compound; space group; functional; pressure coefficient of the band gap dE_g/dP [meV/GPa]; theoretical change in band gap per unit volumetric strain [eV]; theoretical direct band gap deformation potential ∂Eg,dir/∂ln V [eV]; inverse volume compressibility [GPa]
Bi2ScAlO6; P2_1/c; r²SCAN; 7.3; -1.32; -0.97; 181